First-principles data

* ScRhH3 [Cmcm]: DFT (PBEsol) conventional cell volume (20 atoms) 169.2 Å³